With r2SCAN, we obtain for SrCu4S3 in Cmcm an energy spacing of the two uppermost valence bands of 0.32 eV.
With HSE12, we obtain for ordered AlAs0.25Sb0.75 in I-42m, No. 121 a calculated VBM–CBM gap of 1.87 eV.
Calculations on V2Ca2O7 in P-1, No. 2 with TASK yield a calculated difference between the minimum direct gap and the fundamental gap with the TASK functional of 0.03 eV.
With r2SCAN+rVV10, we obtain for LuAgRb2Cl6 in Fm-3m, No. 225 a Rb-site V_zz of 0.00 ×10²¹ V/m², an Ag-site V_zz of 0.00 ×10²¹ V/m², a Lu-site V_zz of 0.00 ×10²¹ V/m², a Cl-site V_zz of 5.89 ×10²¹ V/m², an asymmetry parameter η of the Cl EFG tensor of 0.00 and a magnitude of C_Q(Cl) of 11.6 MHz.